DFT results

magnesium indium gallium telluride MgInGaTe₄ (I-4) by HSE06 + spin-orbit coupling => undoped Seebeck coefficient (900 K) -102 μV/K
Hf₂N₂Se (P6₃/mmc) by r²SCAN + spin-orbit coupling (remark: The undoped crystal's own electrons and holes change the coefficient by 10 μV/K or more up to 10¹⁸ per cm³ at 900 K, and the second set's often at heavier doping and lower temperature too. Those values hang on the gap, and on giving electrons and holes the same relaxation time. r2SCAN usually makes a gap too narrow) => undoped Seebeck coefficient (a, 600 K) -252 μV/K, undoped Seebeck coefficient (a, 900 K) -186 μV/K, undoped Seebeck coefficient (c, 600 K) 254 μV/K, undoped Seebeck coefficient (c, 900 K) 121 μV/K
germanium triphosphide (GeP₃) (R-3m) by HSE06 + spin-orbit coupling => undoped Seebeck coefficient (a, 300 K) 3 μV/K, undoped Seebeck coefficient (a, 600 K) 7 μV/K, undoped Seebeck coefficient (a, 900 K) 10 μV/K, undoped Seebeck coefficient (c, 300 K) 1 μV/K, undoped Seebeck coefficient (c, 600 K) 3 μV/K, undoped Seebeck coefficient (c, 900 K) 5 μV/K
strontium copper zinc phosphide Sr₂CuZn₂P₃ (P6₃/mmc) by r²SCAN + spin-orbit coupling (remark: The undoped crystal's own electrons and holes change the coefficient by 10 μV/K or more up to 10¹⁹ per cm³ at 600 K and up to 10²⁰ at 900 K, and the second set's often at heavier doping and lower temperature too. Those values hang on the gap, and on giving electrons and holes the same relaxation time. r2SCAN usually makes a gap too narrow. HSE06 gives these bands a gap of 0.81 eV) => undoped Seebeck coefficient (300 K) 94 μV/K
Cu₄CdZnSn₂S₈ (P-42m) by HSE06 + spin-orbit coupling => undoped Seebeck coefficient (a, 600 K) -558 μV/K, undoped Seebeck coefficient (a, 900 K) -344 μV/K, undoped Seebeck coefficient (c, 600 K) -610 μV/K, undoped Seebeck coefficient (c, 900 K) -405 μV/K
BaAg2Se2 (P-3m1) by r²SCAN + spin-orbit coupling (remark: The undoped crystal's own electrons and holes change the coefficient by 10 μV/K or more up to 10¹⁸ per cm³ at 900 K, and the second set's often at heavier doping and lower temperature too. Those values hang on the gap, and on giving electrons and holes the same relaxation time. r2SCAN usually makes a gap too narrow. HSE06 gives these bands a gap of 1.50 eV) => undoped Seebeck coefficient (a, 600 K) -587 μV/K, undoped Seebeck coefficient (a, 900 K) -392 μV/K, undoped Seebeck coefficient (c, 600 K) -621 μV/K, undoped Seebeck coefficient (c, 900 K) -396 μV/K
Au2HfTe3 (C2/m) by r²SCAN + spin-orbit coupling (remark: The undoped crystal's own electrons and holes change the coefficient by 10 μV/K or more up to 10¹⁹ per cm³ at 600 K and up to 10²⁰ at 900 K, and the second set's often at heavier doping and lower temperature too. Those values, of which some even have their sign reversed, hang on the gap, and on giving electrons and holes the same relaxation time. r2SCAN usually makes a gap too narrow. HSE06 gives these bands a gap of 0.71 eV) => undoped Seebeck coefficient (300 K) -60 μV/K, undoped Seebeck coefficient (600 K) -72 μV/K, undoped Seebeck coefficient (900 K) -63 μV/K
rubidium selenide Rb₂Se₂ (P-62m) by r²SCAN + spin-orbit coupling (remark: The undoped crystal's own electrons and holes change the coefficient by 10 μV/K or more up to 10¹⁹ per cm³ at 900 K, and the second set's often at heavier doping and lower temperature too. Those values hang on the gap, and on giving electrons and holes the same relaxation time. r2SCAN usually makes a gap too narrow. HSE06 gives these bands a gap of 1.74 eV) => undoped Seebeck coefficient (a, 600 K) -555 μV/K, undoped Seebeck coefficient (a, 900 K) -384 μV/K, undoped Seebeck coefficient (c, 600 K) -810 μV/K, undoped Seebeck coefficient (c, 900 K) -608 μV/K
silver gold telluride AgAuTe₄ (P2/c) by r²SCAN + spin-orbit coupling (remark: The undoped crystal's own electrons and holes change the coefficient by 10 μV/K or more up to 10²⁰ per cm³ at 300 K, up to 10²⁰ at 600 K and up to 10²⁰ at 900 K, and the second set's often at heavier doping and lower temperature too. Those values, of which some even have their sign reversed, hang on the overlap, and on giving electrons and holes the same relaxation time. r2SCAN can close a real gap. HSE06 gives these bands a gap of 0.05 eV) => undoped Seebeck coefficient (third, 300 K) 21 μV/K, undoped Seebeck coefficient (third, 600 K) 20 μV/K, undoped Seebeck coefficient (third, 900 K) 20 μV/K
magnesium scandium hafnium nitride MgSc₂HfN₄ (P2/m) by HSE06 + spin-orbit coupling => undoped Seebeck coefficient (600 K) -300 μV/K, undoped Seebeck coefficient (900 K) -220 μV/K
bismuth magnesium oxide BiMgO₃ (P2₁/c) by r²SCAN + spin-orbit coupling => undoped Seebeck coefficient (best conducting, 900 K) -442 μV/K, undoped Seebeck coefficient (second, 900 K) -335 μV/K, undoped Seebeck coefficient (third, 900 K) -242 μV/K
calcium copper scandium selenide CaCuScSe₃ (P2₁/m) by r²SCAN + spin-orbit coupling (remark: The undoped crystal's own electrons and holes change the coefficient by 10 μV/K or more up to 10¹⁸ per cm³ at 600 K and up to 10¹⁹ at 900 K, and the second set's often at heavier doping and lower temperature too. Those values, of which some even have their sign reversed, hang on the gap, and on giving electrons and holes the same relaxation time. r2SCAN usually makes a gap too narrow. HSE06 gives these bands a gap of 1.21 eV) => undoped Seebeck coefficient (best conducting, 300 K) 55 μV/K, undoped Seebeck coefficient (best conducting, 600 K) 27 μV/K, undoped Seebeck coefficient (best conducting, 900 K) 10 μV/K, undoped Seebeck coefficient (second, 300 K) -857 μV/K, undoped Seebeck coefficient (second, 600 K) -539 μV/K, undoped Seebeck coefficient (second, 900 K) -406 μV/K
D022 vanadium trialuminide (I4/mmm) by r²SCAN + spin-orbit coupling (remark: The undoped crystal's own electrons and holes change the coefficient by 10 μV/K or more up to 10²¹ per cm³ at 300 K, up to 10²¹ at 600 K and up to 10²¹ at 900 K, and the second set's often at heavier doping and lower temperature too. Those values hang on the overlap, and on giving electrons and holes the same relaxation time. HSE06 gives these bands no gap) => undoped Seebeck coefficient (a, 300 K) 2 μV/K, undoped Seebeck coefficient (a, 600 K) 4 μV/K, undoped Seebeck coefficient (a, 900 K) 7 μV/K, undoped Seebeck coefficient (c, 300 K) 2 μV/K, undoped Seebeck coefficient (c, 600 K) 3 μV/K, undoped Seebeck coefficient (c, 900 K) 1 μV/K
barium bismuth oxide Ba₄Bi₂O (P2₁/m) by r²SCAN + spin-orbit coupling (remark: The undoped crystal's own electrons and holes change the coefficient by 10 μV/K or more up to 10¹⁸ per cm³ at 600 K and up to 10¹⁹ at 900 K, and the second set's often at heavier doping and lower temperature too. Those values hang on the gap, and on giving electrons and holes the same relaxation time. r2SCAN usually makes a gap too narrow. HSE06 gives these bands a gap of 0.61 eV) => undoped Seebeck coefficient (best conducting, 300 K) -467 μV/K, undoped Seebeck coefficient (best conducting, 600 K) -279 μV/K, undoped Seebeck coefficient (best conducting, 900 K) 120 μV/K, undoped Seebeck coefficient (second, 300 K) 486 μV/K, undoped Seebeck coefficient (second, 600 K) 220 μV/K, undoped Seebeck coefficient (second, 900 K) -197 μV/K
potassium gold arsenide K₅AuAs₂ (P6₃/mmc) by HSE06 + spin-orbit coupling => undoped Seebeck coefficient (600 K) -735 μV/K, undoped Seebeck coefficient (900 K) -505 μV/K
CdZnSe2 (P3m1) by r²SCAN + spin-orbit coupling => undoped Seebeck coefficient (a, 600 K) -706 μV/K, undoped Seebeck coefficient (a, 900 K) -479 μV/K, undoped Seebeck coefficient (c, 600 K) -899 μV/K, undoped Seebeck coefficient (c, 900 K) -604 μV/K
CuTe₂Br (P2₁/c) by HSE06 + spin-orbit coupling => undoped Seebeck coefficient (best conducting, 600 K) -531 μV/K, undoped Seebeck coefficient (best conducting, 900 K) -467 μV/K, undoped Seebeck coefficient (second, 600 K) -253 μV/K, undoped Seebeck coefficient (second, 900 K) -168 μV/K, undoped Seebeck coefficient (third, 600 K) -29 μV/K, undoped Seebeck coefficient (third, 900 K) -16 μV/K
Be₂GeSiP₄ (I-4) by HSE06 + spin-orbit coupling => undoped Seebeck coefficient (a, 900 K) 74 μV/K, undoped Seebeck coefficient (c, 900 K) 223 μV/K
strontium zinc hafnium nitride SrZnHf₂N₄ (Cmcm) by r²SCAN + spin-orbit coupling (remark: The undoped crystal's own electrons and holes change the coefficient by 10 μV/K or more up to 10¹⁸ per cm³ at 900 K, and the second set's often at heavier doping and lower temperature too. Those values hang on the gap, and on giving electrons and holes the same relaxation time. r2SCAN usually makes a gap too narrow. HSE06 gives these bands a gap of 1.57 eV) => undoped Seebeck coefficient (a, 600 K) -526 μV/K, undoped Seebeck coefficient (a, 900 K) -411 μV/K, undoped Seebeck coefficient (b, 600 K) -581 μV/K, undoped Seebeck coefficient (b, 900 K) -446 μV/K, undoped Seebeck coefficient (c, 600 K) 198 μV/K
indium monosulfide (InS) (Pnnm) by r²SCAN + spin-orbit coupling => undoped Seebeck coefficient (b, 900 K) -741 μV/K, undoped Seebeck coefficient (c, 900 K) -245 μV/K
SrLa4ON4 (I4/m) by r²SCAN + spin-orbit coupling (remark: The undoped crystal's own electrons and holes change the coefficient by 10 μV/K or more up to 10¹⁸ per cm³ at 600 K and up to 10¹⁹ at 900 K, and the second set's often at heavier doping and lower temperature too. Those values, of which some even have their sign reversed, hang on the gap, and on giving electrons and holes the same relaxation time. r2SCAN usually makes a gap too narrow. HSE06 gives these bands a gap of 1.31 eV) => undoped Seebeck coefficient (a, 600 K) -658 μV/K, undoped Seebeck coefficient (a, 900 K) -477 μV/K, undoped Seebeck coefficient (c, 600 K) 78 μV/K, undoped Seebeck coefficient (c, 900 K) 41 μV/K
Na₂C₆O₄Br₂·4H₂O (P-1) by r²SCAN + spin-orbit coupling => undoped Seebeck coefficient (best conducting, 900 K) 940 μV/K, undoped Seebeck coefficient (second, 900 K) 535 μV/K, undoped Seebeck coefficient (third, 900 K) -830 μV/K
ordered Hg₀.₂₅Cd₀.₇₅Te (I-42m) by r²SCAN + spin-orbit coupling (remark: The undoped crystal's own electrons and holes change the coefficient by 10 μV/K or more up to 10¹⁸ per cm³ at 600 K and up to 10¹⁹ at 900 K, and the second set's often at heavier doping and lower temperature too. Those values hang on the gap, and on giving electrons and holes the same relaxation time. r2SCAN usually makes a gap too narrow. HSE06 gives these bands a gap of 0.87 eV) => undoped Seebeck coefficient (300 K) -679 μV/K, undoped Seebeck coefficient (600 K) -324 μV/K, undoped Seebeck coefficient (900 K) -211 μV/K
lanthanum aluminum telluride LaAlTe₂ (Pm) by r²SCAN + spin-orbit coupling (remark: The undoped crystal's own electrons and holes change the coefficient by 10 μV/K or more up to 10¹⁸ per cm³ at 600 K and up to 10¹⁹ at 900 K, and the second set's often at heavier doping and lower temperature too. Those values hang on the gap, and on giving electrons and holes the same relaxation time. r2SCAN usually makes a gap too narrow. HSE06 gives these bands a gap of 0.56 eV) => undoped Seebeck coefficient (best conducting, 300 K) 613 μV/K, undoped Seebeck coefficient (best conducting, 600 K) 343 μV/K, undoped Seebeck coefficient (best conducting, 900 K) 237 μV/K, undoped Seebeck coefficient (second, 300 K) -146 μV/K, undoped Seebeck coefficient (second, 600 K) -140 μV/K, undoped Seebeck coefficient (second, 900 K) -124 μV/K
copper hafnium telluride Cu₂HfTe₃ (C2/m) by r²SCAN + spin-orbit coupling (remark: The undoped crystal's own electrons and holes change the coefficient by 10 μV/K or more up to 10¹⁹ per cm³ at 300 K, up to 10¹⁹ at 600 K and up to 10²⁰ at 900 K, and the second set's often at heavier doping and lower temperature too. Those values, of which some even have their sign reversed, hang on the gap, and on giving electrons and holes the same relaxation time. r2SCAN usually makes a gap too narrow. HSE06 gives these bands a gap of 0.41 eV) => undoped Seebeck coefficient (best conducting, 300 K) 49 μV/K, undoped Seebeck coefficient (best conducting, 900 K) -30 μV/K, undoped Seebeck coefficient (second, 300 K) 150 μV/K, undoped Seebeck coefficient (second, 600 K) 9 μV/K
defect chalcopyrite HgAl₂Te₄ by HSE06 + spin-orbit coupling => undoped Seebeck coefficient (a, 900 K) -577 μV/K, undoped Seebeck coefficient (c, 900 K) -278 μV/K
Bi2SeS2 (R-3m) by r²SCAN + spin-orbit coupling (remark: The undoped crystal's own electrons and holes change the coefficient by 10 μV/K or more up to 10¹⁹ per cm³ at 600 K and up to 10²⁰ at 900 K, and the second set's often at heavier doping and lower temperature too. Those values, of which some even have their sign reversed, hang on the gap, and on giving electrons and holes the same relaxation time. r2SCAN usually makes a gap too narrow. HSE06 gives these bands a gap of 0.62 eV) => undoped Seebeck coefficient (a, 300 K) -429 μV/K, undoped Seebeck coefficient (a, 600 K) -228 μV/K, undoped Seebeck coefficient (a, 900 K) -156 μV/K, undoped Seebeck coefficient (c, 300 K) 204 μV/K, undoped Seebeck coefficient (c, 600 K) 357 μV/K, undoped Seebeck coefficient (c, 900 K) 399 μV/K
magnesium zirconium nitride MgZrN₂ (I4₁/amd) by r²SCAN + spin-orbit coupling (remark: The undoped crystal's own electrons and holes change the coefficient by 10 μV/K or more up to 10¹⁸ per cm³ at 900 K, and the second set's often at heavier doping and lower temperature too. Those values hang on the gap, and on giving electrons and holes the same relaxation time. r2SCAN usually makes a gap too narrow. HSE06 gives these bands a gap of 1.57 eV) => undoped Seebeck coefficient (600 K) -358 μV/K, undoped Seebeck coefficient (900 K) -239 μV/K
body-centered cubic silver phosphate by r²SCAN + spin-orbit coupling (remark: The undoped crystal's own electrons and holes change the coefficient by 10 μV/K or more up to 10¹⁸ per cm³ at 600 K and up to 10²⁰ at 900 K, and the second set's often at heavier doping and lower temperature too. Those values, of which some even have their sign reversed, hang on the gap, and on giving electrons and holes the same relaxation time. r2SCAN usually makes a gap too narrow. HSE06 gives these bands a gap of 1.76 eV) => undoped Seebeck coefficient (300 K) -580 μV/K, undoped Seebeck coefficient (600 K) -307 μV/K, undoped Seebeck coefficient (900 K) -232 μV/K
HgGeS (P3m1) by HSE06 + spin-orbit coupling => undoped Seebeck coefficient (a, 600 K) -577 μV/K, undoped Seebeck coefficient (a, 900 K) -369 μV/K, undoped Seebeck coefficient (c, 600 K) 346 μV/K, undoped Seebeck coefficient (c, 900 K) 226 μV/K
ZnS2 (Pa-3) by r²SCAN + spin-orbit coupling => undoped Seebeck coefficient (900 K) 184 μV/K
hafnium titanium nickel arsenide HfTi₂Ni₄As₄ (Pm) by HSE06 + spin-orbit coupling => undoped Seebeck coefficient (300 K) -3 μV/K, undoped Seebeck coefficient (600 K) -1 μV/K, undoped Seebeck coefficient (900 K) 2 μV/K